Computed values

CsHo2Ag3Te5 (space group Cmcm); r2SCAN+rVV10; VB1–VB2 splitting 0.08 eV